First-principles data

GGA-PBE predicts that ZnCaGeSe3 (#174) has a unit cell volume (6 atoms) of 151.8 Å³ and a volume per atom of 25.31 Å³.
r²SCAN gives AuGeP (#160) a unit cell volume (hexagonal axes, 9 atoms) of 196.2 Å³.
GGA-PBEsol predicts that Al9WTi2 (#69) has a unit cell volume (48 atoms) of 730.5 Å³.
r²SCAN gives BiSnAu (#216) a unit cell volume (12 atoms) of 326.1 Å³ and a volume per atom of 27.18 Å³.
DFT-LDA predicts that ordered Cd0.5Zn0.5Te (#156) has a unit cell volume (16 atoms) of 491.4 Å³.
HSE predicts that SrGeSe2 (#14) has a unit cell volume of 464.6 Å³, a number of formula units Z of 4 and a volume per atom of 29.04 Å³.
SCAN gives NaCl-type LaO a unit cell volume (8 atoms) of 135.1 Å³.
r²SCAN gives Sr2Cu4SnAs3 (P-4m2) a unit cell volume (10 atoms) of 194.0 Å³.
SCAN+rVV10 gives RaLi4Sb2 (#166) a unit cell volume (hexagonal axes) of 532.4 Å³ and a number of formula units Z of 3.
GGA-PBE gives cubic TaC a unit cell volume of 88.40 Å³, a number of atoms in the cell of 8 and a volume per atom of 11.05 Å³.
HSE gives AlCuO2 (#122) a unit cell volume (Z = 4) of 176.7 Å³.
HSE gives SrHN (#63) a unit cell volume of 180.5 Å³, a number of formula units Z of 4 and a volume per atom of 15.04 Å³.
r2SCAN+rVV10 predicts that Mo2W2Te5SSe2 (#8) has a unit cell volume of 563.3 Å³ and a number of atoms in the cell of 24.
TPSS gives Al4GaAs2P3 (#119) a unit cell volume of 433.6 Å³ and a number of formula units Z of 2.
GGA-PBE gives NbAl3O7 (#65) a unit cell volume (22 atoms) of 234.4 Å³.
HSE predicts that Ga2SbSe (#123) has a unit cell volume of 88.53 Å³, a number of formula units Z of 1 and a volume per atom of 22.13 Å³.
r2SCAN+rVV10 gives Sn4SSe2Te (Pm) a unit cell volume of 224.6 Å³ and a number of formula units Z of 1.
HSE predicts that Be2PoTe (#115) has a unit cell volume of 94.24 Å³, a number of formula units Z of 1 and a volume per atom of 23.56 Å³.
r2SCAN+rVV10 predicts that Zr3CrSe8 (#166) has a unit cell volume (hexagonal axes) of 898.2 Å³ and a number of atoms in the cell of 36.
r²SCAN predicts that K4Sr4AsPBi2 (#107) has a unit cell volume (24 atoms) of 993.4 Å³ and a volume per atom of 41.39 Å³.
r2SCAN+rVV10 predicts that InAuP2S6 (#163) has a unit cell volume of 427.0 Å³ and a number of formula units Z of 2.
GFN1-xTB (tight binding) gives SiGe (#119) (remark: doubtful: it relaxed to a cell whose proportions differ from the given one's by over 8%) a unit cell volume of 71.58 Å³, a number of formula units Z of 2 and a volume per atom of 17.89 Å³.
GGA-PBE gives NaScTi2O6 (I-42m) a unit cell volume (Z = 2) of 217.7 Å³.
PET-OMat-S (machine-learned potential) gives MgKSb (#129) a unit cell volume of 195.7 Å³, a number of atoms in the cell of 6 and a volume per atom of 32.62 Å³.
DFT-LDA predicts that Sb2AgTe4 (P3m1) has a unit cell volume (Z = 1) of 212.9 Å³.
GGA-PBEsol predicts that Ti9O2N8 (R-3m) has a unit cell volume (hexagonal axes, Z = 3) of 564.3 Å³.
r²SCAN gives AgCu2La8 (#12) a unit cell volume of 675.8 Å³, a number of atoms in the cell of 22 and a volume per atom of 30.72 Å³.
r2SCAN+rVV10 gives Ag2LiNaCl4 (#31) a unit cell volume (16 atoms) of 324.0 Å³ and a volume per atom of 20.25 Å³.
HSE06+D3(BJ) predicts that Sn4TaS6Se4 (#156) has a unit cell volume of 330.9 Å³ and a number of atoms in the cell of 15.
r2SCAN+rVV10 gives InMnTiC (#186) a unit cell volume (Z = 2) of 113.7 Å³ and a volume per atom of 14.21 Å³.
HSE predicts that Li2Te (#129) has a unit cell volume of 127.3 Å³ and a number of formula units Z of 2.
MACE-MPA-0 (machine-learned potential) gives SiO2 (I41/amd) a unit cell volume of 107.2 Å³ and a number of formula units Z of 4.